When ScYAlN3 in P3m1 is calculated with PET-MAD-S 1.6 (machine-learned potential), the compression modulus is 189 GPa.
When Na4HF3 in Pm-3m is calculated with rev-vdW-DF2, the compression modulus is 39 GPa.
When ZnCN$_{2}$ in No. 119 is calculated with r2SCAN+rVV10, the compression modulus is 94 GPa.
When rock-salt RbCl is calculated with DFT (PBEsol), the compression modulus is 17 GPa. Experiment gives it a bulk modulus of 16.3 GPa (rock salt, 298 K, adiabatic, from single-crystal elastic constants, ultrasonic pulse).